DFT results

Al on Be's site in LiBeN (P21/c) was studied in r2SCAN with HSE06 band edges, where its transition level above valence band (+1/0) equals 2.93 eV, its transition level below conduction band (+1/0) equals 0.97 eV, its transition level above valence band (0/-1) equals 3.43 eV and its transition level below conduction band (0/-1) equals 0.47 eV.

Within r2SCAN+rVV10, C7H7N3 (Pca21) is found to have an electron density of states mass of 2.0 m_e, an effective density of conduction states at 300 K of 7.4e+19 per cm³, a distance to the next conduction band of 0.06 eV, a hole mass of 3.8 m_e, a hole density of states mass of 3.8 m_e and an effective density of valence states at 300 K of 1.9e+20 per cm³.

Within DFT (r2SCAN), Rh4PdPt3 (C2/m) (remark: metallic, and in good metals electrons carry most of the heat) is found to have a bulk over shear modulus of 2.36, a longitudinal sound speed of 5.00 km/s, a transverse sound speed of 2.60 km/s, a mean sound speed of 2.91 km/s, a Debye temperature of 356 K and a minimum lattice thermal conductivity of 0.96 W/(m K).

In1 Y1 Zn1 (#187) was studied in PET-MAD-S 1.6 (machine-learned potential), where its shear modulus (Hill average) equals 46.65 GPa, its Young's modulus (Hill average) equals 112.6 GPa, its energy relative to the C2/m structure equals 9.84 meV/atom, its Poisson's ratio (Hill average) equals 0.207, its longitudinal speed of sound in a polycrystal equals 4.373 km/s and its transverse speed of sound in a polycrystal equals 2.658 km/s.

Within r2SCAN+rVV10, tetragonal Mo$_{5}$Si$_{3}$(110) on a tetragonal CuInSe$_{2}$(110) substrate (remark: this method failed a lab check: work of separation) is found to have a work of separation of 2.16 J/m².

Within DFT (r2SCAN), C2 Hf1 Ti2 (#166) is found to have an elastic constant (C11) of 400 GPa, an elastic constant (C12) of 79.3 GPa, an elastic constant (C13) of 55.4 GPa, an elastic constant (C33) of 299 GPa, an elastic constant (C44) of 7.5 GPa and an elastic constant (C14) of -30.0 GPa.

Ag1 Ba1 In2 Zn1 (#44) was studied in DFT (r2SCAN), where its plasma frequency equals 4.38 eV, its rms Fermi velocity equals 5.53 ×10⁵ m/s, its resistivity times mean free path equals 17.5 ×10⁻¹⁶ Ω m², its lowest plasma frequency equals 4.18 eV, its highest plasma frequency equals 4.50 eV and its resistivity times mean free path along best axis equals 15.8 ×10⁻¹⁶ Ω m².

Cr4GaC2As (P-6m2) was studied in DFT (r2SCAN), where its colour CIELAB (L*) equals 77, its colour CIELAB (a*) equals 2, its colour CIELAB (b*) equals 5 and its colour CIELAB (C*) equals 5.